DFT results

compound; space group; case; theory; result
Ca4(CN2)N2; Pnma; interstitial H, in the growth that favours it most; r²SCAN with HSE06 band edges; "E_form at the VBM (q = +1) -1.01 eV; E_form at the VBM (q = -1) 2.71 eV"
Ag2InAlSe4; No. 82; In-on-Al antisite, growth conditions most conducive to defect formation; r²SCAN+rVV10 with HSE06 band edges; "E_form at the VBM (q = +1) 0.31 eV; E_form at the VBM (q = 0) 0.09 eV"